r2SCAN meta-GGA gives Cr2Hf (Fd-3m, #227) a permittivity at 633 nm (ε1) of 2.9 and a permittivity at 633 nm (ε2) of 30.
r²SCAN+rVV10 gives In2Ba3Sb4 (C2/m, #12) a permittivity at 633 nm (ε1) of 15 and a permittivity at 633 nm (ε2) of 15.
r2SCAN meta-GGA gives AlNi4La2Ge3 (P-4m2, #115) a permittivity at 633 nm (ε1) of -1.5 and a permittivity at 633 nm (ε2) of 14.
r2SCAN meta-GGA predicts that Sc4PtGeO (Cmcm) has a permittivity at 633 nm (ε1) of 5.2 and a permittivity at 633 nm (ε2) of 17.
r2SCAN meta-GGA gives Au3Ir2Zr3 (P-62m, #189) a permittivity at 633 nm (ε1) of -0.31 and a permittivity at 633 nm (ε2) of 16.
r2SCAN meta-GGA predicts that In5Au2Sc4 (P2/m, #10) has a permittivity at 633 nm (ε1) of -3.5 and a permittivity at 633 nm (ε2) of 18.
r2SCAN meta-GGA predicts that Al3GaZn4Sr2 (P-4m2, #115) has a permittivity at 633 nm (ε1) of -3.4 and a permittivity at 633 nm (ε2) of 21.
r2SCAN meta-GGA gives Ba2AuSn (P4/mmm) a permittivity at 633 nm (ε1) of -2.1 and a permittivity at 633 nm (ε2) of 18.
r2SCAN meta-GGA gives IrNi4Sc5 (P4/mmm, #123) a permittivity at 633 nm (ε1) of -2.3 and a permittivity at 633 nm (ε2) of 7.8.
r2SCAN meta-GGA predicts that FeB-type CuLa has a permittivity at 633 nm (ε1) of -9.6 and a permittivity at 633 nm (ε2) of 16.
r2SCAN meta-GGA predicts that Sr2Mg6Al3 (P-62m) has a permittivity at 633 nm (ε1) of -6.3 and a permittivity at 633 nm (ε2) of 15.
r2SCAN meta-GGA gives Zn2PdMgY4 (R-3m, #166) a permittivity at 633 nm (ε1) of 0.38 and a permittivity at 633 nm (ε2) of 15.
r2SCAN meta-GGA gives Sn2InPd8 (C2/m, #12) a permittivity at 633 nm (ε1) of -5.5 and a permittivity at 633 nm (ε2) of 15.
r2SCAN meta-GGA predicts that GaAu2Ca (R-3m, #166) has a permittivity at 633 nm (ε1) of -11 and a permittivity at 633 nm (ε2) of 6.8.
r2SCAN meta-GGA predicts that Hf4SiC2Sb (P-6m2, #187) has a permittivity at 633 nm (ε1) of -0.81 and a permittivity at 633 nm (ε2) of 17.
r2SCAN meta-GGA gives AlSc5 (P4/mmm, #123) a permittivity at 633 nm (ε1) of -1.4 and a permittivity at 633 nm (ε2) of 15.
r2SCAN meta-GGA predicts that Ti3GaN (P4/mbm) has a permittivity at 633 nm (ε1) of 4.3 and a permittivity at 633 nm (ε2) of 24.
r2SCAN meta-GGA gives CoCuRbSe3 (P2_1/m, #11) a permittivity at 633 nm (ε1) of 7.1 and a permittivity at 633 nm (ε2) of 11.
r2SCAN meta-GGA predicts that Rh4Fe3Si (I4/mmm, #139) has a permittivity at 633 nm (ε1) of 7.8 and a permittivity at 633 nm (ε2) of 25.
r2SCAN meta-GGA predicts that AuRu3Y4 (P4/mmm, #123) has a permittivity at 633 nm (ε1) of -5.1 and a permittivity at 633 nm (ε2) of 13.
r2SCAN meta-GGA predicts that IrMg4Ca (Pmma, #51) has a permittivity at 633 nm (ε1) of -9.4 and a permittivity at 633 nm (ε2) of 11.
r2SCAN meta-GGA predicts that LaMg2Zn (F-43m) has a permittivity at 633 nm (ε1) of 2.3 and a permittivity at 633 nm (ε2) of 31.
r2SCAN meta-GGA gives W4TaZr (F-43m, #216) a permittivity at 633 nm (ε1) of 13 and a permittivity at 633 nm (ε2) of 33.
r2SCAN meta-GGA gives Ru3FeSc2 (R-3m, #166) a permittivity at 633 nm (ε1) of -12 and a permittivity at 633 nm (ε2) of 36.
r2SCAN meta-GGA gives Zr4CSb2N (P-3m1) a permittivity at 633 nm (ε1) of -1.8 and a permittivity at 633 nm (ε2) of 17.
r2SCAN meta-GGA gives Al2Cu2PtNiHf2 (P-4m2, #115) a permittivity at 633 nm (ε1) of -1.0 and a permittivity at 633 nm (ε2) of 14.
r2SCAN meta-GGA gives Ru2TiSc (P4/mmm, #123) a permittivity at 633 nm (ε1) of 12 and a permittivity at 633 nm (ε2) of 28.
r2SCAN meta-GGA gives Mg6SrSi2 (P4/mmm, #123) a permittivity at 633 nm (ε1) of -4.2 and a permittivity at 633 nm (ε2) of 32.
r2SCAN meta-GGA gives Ti5B6 (Cmmm, #65) a permittivity at 633 nm (ε1) of 7.1 and a permittivity at 633 nm (ε2) of 17.
r2SCAN meta-GGA predicts that Ga4Ru2La3 (C2/m, #12) has a permittivity at 633 nm (ε1) of 0.46 and a permittivity at 633 nm (ε2) of 19.
r2SCAN meta-GGA predicts that Ni3ScB2 (Imma, #74) has a permittivity at 633 nm (ε1) of -3.4 and a permittivity at 633 nm (ε2) of 16.
r²SCAN+rVV10 gives YGeBi (Cmcm, #63) a permittivity at 633 nm (ε1) of -1.5 and a permittivity at 633 nm (ε2) of 17.